Simulation summary

Within DFT-HSE06, As3 Cs5 Si1 in Pnma, #62 is found to have a calculated lowest direct bandgap of 1.53 eV and a calculated electronic band gap Eg with SOC included of 1.34 eV.
Within DFT-r2SCAN, CaAg2TiF8 in P2/m is found to have a ratio of bulk to shear moduli (K/G) of 2.23, a longitudinal sound velocity of 3.22 km s⁻¹, a shear-wave speed cs of 1.71 km s⁻¹, an average acoustic velocity of 1.91 km s⁻¹, a characteristic Debye temperature Θ of 230 K and a κph,min of 0.60 W m-1 K-1.
Within r2SCAN+rVV10 with HSE06 band edges, the SrSn (010) [Cmcm]/MgF2 (100) [P4_2/mnm] contact (remark: this method failed a lab check: a barrier's change between two metals on one substrate) is found to have an n-type SBH of 1.12 eV and a p-type SBH of 8.51 eV.
Within r2SCAN+rVV10, YF3 (010) [Pnma] covered by AlB2 (0001) [P6/mmm] is found to have a minimum atom–atom distance between film and substrate of 2.83 Å and an interfacial dipole shift of 0.05 eV.
Within DFT-r2SCAN, Ag1 Ba2 Co1 N1 in P4/mmm, #123 is found to have a bulk modulus of 55 GPa.
Mg2Y3Sc in P4/mmm (+3% uniaxial strain along [100], other dimensions held) was studied in DFT-PBEsol, where its softest optical mode frequency at q = 0 (negative if unstable) equals 66.93 1/cm.
Within DFT-HSE06, Sr2HfSnO6 in C2/m (on the lattice of Sr2TiSnO6) is found to have a calculated smallest direct gap of 6.667 eV.
Within DFT-r2SCAN, In1 Sr1 Zn3 in I4mm, #107 is found to have a product of resistivity and electron mean free path along the least favourable axis of 14.3 ×10⁻¹⁶ Ω m².
H1 I1 S1 U1 in R3m, #160 was studied in r2SCAN+rVV10, where its density of states effective mass for electrons equals 8.4 m_0, its Nc at 300 K equals 6.1e+20 per cm³, its separation between the lowest conduction band and the next one of the same spin equals 0.08 eV, its energy offset to the CBM of the other spin channel equals 0.74 eV, its hole effective mass mp* equals 6.4 m_0 and its mdh* equals 7.9 m_0.
Pt1 Ru5 in P-6m2, #187 was studied in MACE-MPA-0 (machine-learned potential), where its bulk modulus equals 323 GPa.
Within DFT-r2SCAN, Ba3Sn2O7 in Cmmm (+2% biaxial strain in the (001) plane, other dimensions held) is found to have a calculated band-gap energy of 2.4 eV.
Within r2SCAN+U, Ag1 F6 Ga1 Ni1 in P-31c, #163 is found to have an E_f of -2.3 eV per atom.
Within r2SCAN+SOC, Au1 Co1 Zr2 in Amm2, #38 is found to have a MCA constant of 1.28 MJ/m³ and a magnetic anisotropy energy (MAE) of 0.59 meV per magnetic atom.
The (110) facet of Ca2 Hf1 S4 in Cmmm, #65 (terminated by half a plane of Ca over S, from the bulk band edges) was studied in DFT-HSE06, where its surface ionization potential (IP) equals 3.8 eV.
Within DFT-r2SCAN, N8 Na4 U3 Zn1 in R-3m, #166 is found to have a 2p orbital population per N atom (occupied states) of 3.9 and a N 2p-band center vs. VBM (occupied states) of -2.06 eV.
MgCaTe2 in P4/mmm was studied in BLYP, where its G_VRH equals 27.06 GPa, its polycrystalline Young's modulus (Hill) equals 66.71 GPa, its elastic stiffness c11 equals 73.51 GPa, its elastic stiffness c12 equals 27.39 GPa, its elastic stiffness c13 equals 22.82 GPa and its elastic stiffness c33 equals 81.07 GPa.
ordered Hf0.5Zr0.5GeSe4 in I-4, #82 was studied in MVS, where its mean density of states in a window of roughly ±0.4 eV centred on EF equals 0.155 states/eV per atom.
Within DFT-HSE06, a substitutional B impurity at the Ga site adjacent to a substitutional B impurity at the Ga site in α-gallium mononitride is found to have a binding energy Eb for B_Ga (q = 0) + B_Ga (q = +1) → (B_Ga-B_Ga) (q = +1) (energy released on pairing) of 0.61 eV and a binding energy Eb for B_Ga (q = 0) + B_Ga (q = 0) → (B_Ga-B_Ga) (q = 0) (energy released on pairing) of -0.26 eV.
C5H11CuN3O3 in P-1 was studied in r2SCAN+rVV10, where its hole effective mass along a direction 2° from [1−10] equals 24 m_0.
HfSHBr in R3m was studied in GLLB-SC, where its electron band mass equals 0.80 m_0.
Within DFT-r2SCAN, the (10-17) facet of Ir5 Ru4 in R-3m, #166 is found to have a WF of 5.2 eV.
Within MS-PBEl, Ag3 K1 S1 Se3 Zr1 in R3m, #160 is found to have a volume per atom of 30 Å³/atom.
Ge1 Mn5 Pd6 in C2/m, #12 was studied in DFT-r2SCAN, where its plasma frequency ωp equals 3.55 eV, its vF,rms equals 4.78 ×10⁵ m/s, its ρλ equals 20.3 ×10⁻¹⁶ Ω m², its ħω_p,min equals 2.77 eV, its maximum Drude plasma frequency equals 4.73 eV and its ρ0λ along the best axis equals 12.2 ×10⁻¹⁶ Ω m².
Within r2SCAN with HSE06 band edges, a substitutional F impurity at the S site in Al1 Be1 La3 S7 in P6_3, #173 (Wyckoff 6c, x = 0.11, y = 0.59, z = 0.28, in the chemical potential limit that most favors the defect) (remark: further charges may be stable) is found to have a formation energy (EF = Eg/2) of 0.14 eV.
Ag1 In1 Zn1 in P4/nmm, #129 was studied in DFT-r2SCAN, where its c-axis resistivity–mean free path product equals 15.65 10⁻¹⁶ Ω m².
Pd3 Y2 in Cmce, #64 was studied in DFT-r2SCAN, where its unscreened intraband plasma energy equals 3.18 eV, its lowest bare plasma energy over all polarisations equals 2.92 eV, its lowest plasmon energy equals 8.77 eV, its fraction of incident sunlight absorbed by an opaque specimen equals 45 %, its light transmittance τv of a 10 nm layer equals 28 % and its spectral width of the hyperbolic regime equals 0.00 eV.
Within DFT-r2SCAN, Y4Ir13Si9 in Pmmn is found to have an electronic density of states at the Fermi level N(EF) of 0.35 per eV per atom.
Within r2SCAN+U, Ag4 Cu1 F6 in P4/mnc, #128 is found to have a net magnetic moment μ of 0.1 μ_B/atom.
Within DFT-r2SCAN, Er1 In1 Rh1 in P-62m, #189 is found to have a CIELAB lightness L* of 74, an a* of 3, a b* of -6 and a CIE 1976 a,b chroma of 7.
Ca4GdO(BO3)3 (calcium gadolinium oxoborate) in Cm, #8 was studied in DFT-r2SCAN, where its TMF equals 7.8 K, its Curie–Weiss temperature equals -7.8 K, its magnon energy bandwidth equals 0.58 meV and its highest magnon speed equals 0.31 km s⁻¹.
Within r2SCAN+rVV10, SnSe2 (0001) [P-3m1] covered by SiS2 (110) [Ibam] is found to have a work of separation per unit area of 0.15 J m⁻², a minimum atom–atom distance between film and substrate of 3.32 Å and an interfacial dipole shift of -0.05 eV.
Pd5Cd in C2/m was studied in DFT (LDA), where its E_f equals -0.2 eV per atom.